Computed values

Ba2ScAlO5 [Cm] was studied in r²SCAN, where its largest electrons' part of the Pockels coefficient equals 0.66 pm/V.